DFT results

Within r2SCAN+rVV10, a self-trapped electron in Bi3InSn2Se8 in C2/m (remark: no self-trapped carrier was found) is found to have an E_trap of 0.00 eV. Tb2BC in C2/m was studied in r²SCAN, where its compression modulus equals 61 GPa. Within r2SCAN+rVV10, Hg4TeSe3 in Pmn21 (remark: only rough, in a semimetal) is found to have a principal plasma energy ratio ħω_p,mid/ħω_p,max of 0.92. CdZnSi2As4 in I-4 (+2% biaxial strain in the (100) plane, other dimensions held) was studied in PET-MAD-S 1.6 (machine-learned potential), where its wavenumber of the lowest-lying optical phonon at the Brillouin zone centre (negative if imaginary) equals 66.58 cm⁻¹.